Calculated properties

amorphous Co45B35Fe20 by r2SCAN (remark: a learned potential made the glass) → vibrational entropy S_vib at 300 K 2.61 k_B per atom, energy of zero-point motion 58.1 meV/atom
amorphous Mg56Cu23P21 by r2SCAN (remark: a learned potential made the glass; the alloy has partly unmixed) → vibrational entropy S_vib at 300 K 3.64 k_B per atom, energy of zero-point motion 37.3 meV/atom